| compound | space group | case | theory | remark | result |
|---|---|---|---|---|---|
| cubic Cs₂YbFe(CN)₆ | Fm3̄m, cubic | - | r²SCAN shifted to the HSE06 gap | - | linear absorption coefficient (direct transitions, 589 nm) 0.00 per μm; ideal solar cell efficiency for a 0.5 μm thick absorber with direct absorption only 10.3 % |
| CoAuS2 | P63/mmc | - | r²SCAN + spin-orbit coupling | The undoped crystal's own electrons and holes change the coefficient by 10 μV/K or more up to 10¹⁹ per cm³ at 600 K and up to 10²⁰ at 900 K, and the second set's often at heavier doping and lower temperature too. Those values, of which some even have their sign reversed, hang on the gap, and on giving electrons and holes the same relaxation time. r2SCAN usually makes a gap too narrow. HSE06 gives these bands a gap of 1.17 eV | thermoelectric power of the undoped crystal parallel to the a axis at 300 K -485 uV/K; thermoelectric power of the undoped crystal parallel to the a axis at 600 K -329 uV/K; thermoelectric power of the undoped crystal parallel to the a axis at 900 K -245 uV/K |
| monoclinic Bi₂NiRhO₈ | P2/m, monoclinic | - | r²SCAN+U | - | distance between the nearest rhodium and oxygen atoms 1.94 Å; distance between the nearest nickel and oxygen atoms 1.98 Å; distance between the nearest bismuth and oxygen atoms 2.08 Å |
| Pbcn BiVO4(010) on Fd-3m Si(110) | - | - | r²SCAN+rVV10 | - | W_sep 1.71 J m-2; shortest interfacial contact distance 1.68 Å; interface dipole 0.00877 eV |
| monoclinic Gd₈AgGa₇O₂₄ | P2₁/m, monoclinic | - | HSE06 hybrid DFT | - | calculated energy band gap 1.01 eV |
| hexagonal BN(0001)/orthorhombic In₄Te₃(010) junction | - | - | r²SCAN+rVV10 | - | W_sep 0.16 J m-2; shortest interfacial contact distance 3.63 Å; interface dipole -0.29 eV |
| tetragonal Ru₂TiGa | P4/mmm, tetragonal | - | r2SCAN meta-GGA | - | shear modulus G 102 GPa; modulus of elasticity 267 GPa; Poisson's ratio 0.31; crystal density 9.58 g cm⁻³; bulk modulus B 231 GPa; A^U 0.05 |
| orthorhombic Ag₂InBi₃ | Amm2, orthorhombic | (001) in-plane biaxial strain of +1% | DFT (PBEsol) | - | calculated energy band gap 0.00 eV |
| orthorhombic AgAlO₂ | Pna2₁, orthorhombic | - | r2SCAN meta-GGA | signs depend on the cell's orientation | electronic contribution to the Pockels coefficient r33 3.44 pm/V; electronic contribution to the Pockels coefficient r23 -0.91 pm/V; electronic contribution to the Pockels coefficient r42 -0.90 pm/V; electronic contribution to the Pockels coefficient r51 -0.68 pm/V; electronic contribution to the Pockels coefficient r13 -0.69 pm/V |
| sarcopside-type Co₃(PO₄)₂ | - | - | r²SCAN+U | - | vib. free energy (50 K) 85 meV atom⁻¹; vib. free energy (100 K) 84 meV atom⁻¹; vib. free energy (200 K) 77 meV atom⁻¹; vib. free energy (298 K) 63 meV atom⁻¹; vib. free energy (600 K) -13 meV atom⁻¹; vib. free energy (1000 K) -165 meV atom⁻¹ |
| HgPSeS2 | C2/m | on the lattice of ZnPSeS2 | DFT-LDA | - | calculated Eg^dir 1.060 eV |
| trigonal Cd₂Ru(CN)₆ | P3̄1m, trigonal | - | r²SCAN + spin-orbit coupling | - | spin splitting of the valence band 0.00 meV; k-linear spin-splitting coefficient of the valence band 0.00 eV Å; conduction-electron spin splitting 0.00 meV; CB spin-splitting coefficient α 0.00 eV Å |
| orthorhombic YNi₅B₂ | Immm, orthorhombic | - | r2SCAN meta-GGA | - | shear modulus G 93.0 GPa; modulus of elasticity 241 GPa; Poisson's ratio 0.29; crystal density 7.61 g cm⁻³; bulk modulus B 195 GPa; A^U 0.71 |
| trigonal Ta₂Nb₃VC₃ | P3m1, trigonal | - | PET-OMAD-S (machine-learned potential) | without LO-TO splitting | maximum zone-center phonon frequency (no LO-TO splitting) 659 1/cm |
| tetragonal CrPdAu₂ | P4/mmm, tetragonal | - | r2SCAN meta-GGA | - | formation energy from the elements -0.15 eV/atom |
| glassy S₈₄Ge₁₆ | - | - | r²SCAN+rVV10 | a learned potential made the glass | mass per unit volume 2.326 g cm⁻³; modulus of elasticity 9.755 GPa; mean coordination 2.320; average bond length 2.158 Å; formation energy per atom -0.097 eV/atom |
| Y2Cr2O7 | I41/a | - | r²SCAN+U | - | width of the fully spin-polarized energy window below the VBM 0.79 eV; CBM offset between the two spin channels 1.67 eV |
| orthorhombic SrLaAgS₃ | Pnma, orthorhombic | - | r2SCAN meta-GGA | - | volume per atom 24.1 A^3/atom |
| monoclinic Bi₂Sb₂SeTe₅ | P2/m, monoclinic | - | r²SCAN+D3(BJ) | doubtful | Im(ñ) at 589 nm 3.995 |
| brookite (TiO₂) | - | +6.75% [100]/[001] shear strain | rigid-ion Morse (force field) | - | lowest zone-center optical phonon frequency (negative if imaginary) 146.1 1/cm |
| trigonal K₂ScInO₄ | P3̄m1, trigonal | m/n superlattice, m = 1, n = 1 | r2SCAN meta-GGA | - | hole effective mass (harmonic mean over directions) 1.255 m_0; median photon energy hν for optical transitions 8.793 eV |
| tetragonal Ba₂FeO₄ | I4/mmm, tetragonal | - | r²SCAN+U | - | luminous transmittance of a 10 nm thick film 68 %; width of the hyperbolic frequency range 0.52 eV; average imaginary part of the interband relative permittivity (800–2500 nm) 1.9 |
| trigonal Sc₃CdB₄Sb₂ | P3̄m1, trigonal | - | r2SCAN meta-GGA | - | crystal density 5.40 g cm⁻³; cohesive energy (E_coh) 4.91 eV/atom; DOS at EF 0.518 per eV per atom |
| orthorhombic Y₂Ga₄Al₃ | Cmce, orthorhombic | - | r2SCAN meta-GGA | - | yttrium electric field gradient (Vzz) 2.68 ×10²¹ V/m²; asymmetry parameter of the electric field gradient at Y 0.01 |